First-principles data

compound  space group  functional  remark  result
ordered SrZr0.5Ti0.5O3  Fm-3m  PBEsol  -  unit cell volume 515.4 Å³; number of atoms in the cell 40
AgFe2Mg3  P4/mmm  HSE03  doubtful  unit-cell volume (6 atoms) 103.7 Å³; volume per atom 17.29 Å³
Hg2SbCl  R3m  PBE  -  volume of the unit cell (hexagonal axes) 431.7 Å³; number of formula units Z 3
CdScZr4  Cmmm  optPBE-vdW  -  unit cell volume 274.6 Å³; number of atoms in the cell 12
Cd3MgSTe3  Pm  PBEsol  -  cell volume 250.1 Å³; number of formula units Z 1; volume per atom 31.26 Å³
A15 AlMo3  -  PBE  -  volume of the conventional unit cell (Z = 2) 122.6 Å³; volume per atom 15.33 Å³
marcasite-type ruthenium diphosphide  -  r2SCAN  -  unit cell volume (Z = 2) 87.48 Å³
Ti4N3  I4/mmm  PBEsol  -  cell volume V (14 atoms) 148.2 Å³; volume per atom 10.59 Å³